DFT results

band alignment in G0W0 (on r2SCAN's bands) gives the (11-20) face of Mo2 S3 Se1 (P3m1) a G0W0 electron affinity of the most stable surface of 4.07 eV.